Computed values

[r²SCAN+rVV10] Zr3N2 [Immm], (1 0 5) facet: work function Φ = 2.9 eV
[DFT (r2SCAN)] δ-LiAlO2: effective longitudinal optical phonon frequency = 94 meV
[DFT (r2SCAN)] Na2YOsO6 [P21/c], 189Os Mössbauer spectrum: osmium isomer shift δIS (rel. to Ir-189 source) = -1.88 mm/s
[hybrid DFT (HSE06)] ordered zincblende InGaAs2 [P-4m2], interstitial germanium (Ge(i)) diffusion, 2+ charge state: migration barrier in the (0 0 1) plane = 1.16 eV
[r²SCAN+rVV10] Sc3SbTe3 [I4132], at 600 K: frequency ω at which the normalized cumulative κL of 100 nm grains reaches 50% = 57 1/cm, frequency ω at which the normalized cumulative κL of 100 nm grains reaches 90% = 124 1/cm
[r²SCAN+U+rVV10] CsTiI2Cl [Cmcm]: hole effective mass along the c axis = 1.9 m_0, hole effective mass along b = 7.3 m_0, mh* (∥ a) = 16 m_0
[r²SCAN with HSE06 band edges] olivine-type Ca2SiS4, sulfur-on-silicon antisite: luminescence band width at 300 K for capture of a hole by the defect with charge -1 = 0.58 eV
[r²SCAN+rVV10 shifted to the HSE06 gap] Cs2Sr3Cl8 [C2/m]: n(0) = 1.55, high-frequency dielectric constant ε∞ = 2.41, refractive index at 589 nm = 1.57, long-wavelength birefringence = 0.007, birefringence Δn at 589 nm = 0.007, Abbe no. = 48
[DFT (r2SCAN)] MgSnP2 [I-42d]: per-atom electron population of the occupied Sn(5s) states = 1.2, VBM-referenced center of mass of the occupied Sn 5s partial DOS = -7.95 eV, per-atom electron population of the occupied Sn(5p) states = 2.2, per-atom electron population of the occupied P(3p) states = 4.2, VBM-referenced center of mass of the occupied P 3p partial DOS = -2.01 eV
[DFT (r2SCAN)] Ce2NiN2 [I4/mmm]: reflectance at 450 nm = 39 %, reflectance at 550 nm = 48 %, reflectance at 633 nm = 47 %, reflectance at 650 nm = 46 %
[SevenNet-l3i5 (machine-learned potential)] La2AuCu [Pmn21]: bulk modulus B0 = 56 GPa
[Meep, on r²SCAN+rVV10] MgRhBi [I4/mmm]: photomask dense-line image contrast = 93.1 %, reticle-induced offset in best focus between two pitches = 8.7 nm
[r²SCAN with HSE06 band edges] MgSnN2 [I-42d], cobalt at the tin position: unpaired-spin count for q = +2 = 1, unpaired-spin count for q = +1 = 0.00, unpaired-spin count for q = 0 = 5, unpaired-spin count for q = -1 = 4
[DFT (r2SCAN)] Ca3AlO [Pm-3m], +1% uniaxial strain along [110] (remark: doubtful: the k-mesh, or the interpolation on it, may be too coarse; without LO-TO splitting): highest optical phonon frequency at Γ = 296 1/cm
[r²SCAN+U shifted to the HSE06 gap] SrMgFe(PO4)2 [P-1]: absorption threshold for vertical transitions at α = 1 μm⁻¹ = 4.07 eV, computed E_onset − Eg = 0.05 eV, absorption threshold for vertical transitions at α = 10 μm⁻¹ = 7.17 eV, direct optical absorption coefficient α at λ = 589 nm = 0.00 per μm, photovoltaic efficiency limit of a 0.5 μm film from direct optical transitions = 0.0 %
[hybrid DFT (HSE06)] amorphous SrTiO3, W on Ti's site, mean over sites (remark: this method failed its lab check; a learned potential made the glass): Anderson effective correlation energy U for the +1 charge state = 0.50 eV, Anderson effective correlation energy U for the 0 charge state = 0.48 eV
[DFT (r2SCAN)] Y3Al3Sn2 [Cmcm]: G-modulus = 42.6 GPa, elastic modulus (E) = 106 GPa, Poisson ratio = 0.25, volumetric mass density = 5.13 g/cm³, K = 70.7 GPa, universal anisotropy index (5G_V/GR + KV/KR − 6) = 0.74
[PET-MAD-S 1.6 (machine-learned potential)] HfV2P [Cmcm]: bulk modulus B0 = 166 GPa
[PET-OMAD-S (machine-learned potential)] SnGe12Si3 [P3m1]: ΔHf = 0.0 eV atom⁻¹
[DFT (r2SCAN)] epsilon-Mg2(PO4)(OH): pressure coefficient of the band gap dE_g/dP = 48.1 meV/GPa, computed change in band gap per unit volumetric strain = -5.45 eV, computed logarithmic volume derivative of the minimum direct bandgap = -5.45 eV, K = 113 GPa
[r²SCAN+rVV10] K2NaAs2 [C2/c]: arsenic site moment = 0.17 Bohr magnetons
[DFT (PBEsol)] Be2SnGeAs4 [I-4] (remark: doubtful): ε(0) = 15
[DFT (r2SCAN)] Y8Sc [I4/mmm]: G-modulus = 22.4 GPa, elastic modulus (E) = 56.3 GPa, Poisson ratio = 0.26, volumetric mass density = 4.26 g/cm³, K = 38.7 GPa, universal anisotropy index (5G_V/GR + KV/KR − 6) = 1.5
[DFT (r2SCAN)] MoTeO6 [R-3], at 600 K: frequency ω at which the normalized cumulative κL of 100 nm grains reaches 50% = 106 1/cm, frequency ω at which the normalized cumulative κL of 100 nm grains reaches 90% = 222 1/cm
[r²SCAN with HSE06 band edges] GaN (000-1)/Pt3Zn interface (remark: this method failed its lab check): Schottky barrier Φn = 1.74 eV, Schottky barrier Φp = 1.41 eV
[SevenNet-l3i5 (machine-learned potential)] Pt7NiGe4 [C2/m]: bulk modulus B0 = 184 GPa
[r²SCAN with hybrid band edges] InGaAs2 with a Si0.6La0.4O1.8 overlayer (remark: a learned potential made the glass; this method failed its lab check): electron tunneling barrier = 3.786 eV, hole tunneling barrier = 3.048 eV
[DFT (r2SCAN)] Mn2VGa [Fm-3m]: maximum phonon wavenumber = 261 1/cm, first moment of the normalized phonon density of states = 186 1/cm, Debye temp. (from avg. phonon frequency) = 357 K, largest gap in the phonon spectrum = 0 1/cm, zero-point vibrational energy (ZPVE) = 34.6 meV per atom, isochoric specific heat capacity (298 K) = 0.403 kJ/(kg K)
[r²SCAN+rVV10] BiS2 [C2/m]: average volume per atom = 24 Å^3/atom
[band alignment in G0W0 (on r²SCAN's bands)] Li2BeSiO4 [Pc], (0 1 0) facet: surface G0W0 ionization potential = 9.19 eV, surface one-shot GW electron affinity at the most stable facet = -0.66 eV
[PBE0] Zr5Ge3 [P63/mcm]: ΔHf = -0.9 eV atom⁻¹
[DFT (LDA)] ZnYGaSe2Te2 [C2]: harmonic mean of the directional hole effective masses = 0.503 m_0